Calculated properties

formula	symmetry	system	method	cleavage energy [J/m2]
MoVSeTe3	C2/m	sheet, 1 layer	rVV10	0.47
GaS	C2/m	sheet, 3 layers	PET-OMat-S+D3(BJ) (machine-learned potential)	0.29
trigonal cadmium iodide	P-3m1	atomically thin sheet, 1-layer slab	MACE-MPA-0+D3(BJ) (machine-learned potential)	0.22
monoclinic nickel copper sulfide NiCuS4	C2/c	atomically thin sheet, 1-layer slab	r²SCAN+rVV10	0.31
triclinic scandium selenide ScSe2	P-1	atomically thin sheet, 3L	r²SCAN+D3(BJ)	0.41
H2CoO2	P-3m1	sheet, 1 layer	rev-vdW-DF2	0.54
monoclinic HfTeSe4	C2/m	atomically thin sheet, 3L	optB88-vdW	0.38
monoclinic cadmium mercury telluride CdHgTe2	P2_1/c	atomically thin sheet, 2L	PET-OMat-S+D3(BJ) (machine-learned potential)	0.43
Co2TeO3Cl2	P21/m	sheet, 2 layers	rVV10	0.77